Ba2Pb2BiO8 [C2/m] | r2SCAN | magnetic moment per formula unit 0.00 μB
GdCuOSe [P4/nmm] | LDA (remark: other calculations of this phase find no net moment) | magnetic moment per formula unit 7.0 μB
Co2In2ZrTeO10 [P21/c, no. 14] | r²SCAN+U+rVV10 (remark: the magnetic order is undecided) | magnetic moment per formula unit 0.00 μB
Cs2RbLi2Te2 [I4/mmm] | r²SCAN+rVV10 | magnetic moment per formula unit 0.00 μB